{"compound": "Mo2SBr2", "space_group": "Cmcm, #63", "method": "r²SCAN+rVV10", "cell volume [Å³]": 1380, "number of atoms in the cell": 60}